r2SCAN meta-GGA gives Sr2MgWO6 (I4/m) a band edge's slope at 300 K (conduction edge at a fixed lattice) of -0.29 meV/K, a band edge's zero point shift (conduction edge at a fixed lattice) of -250 meV and a band edge's shift at 300 K (conduction edge at a fixed lattice) of -299 meV.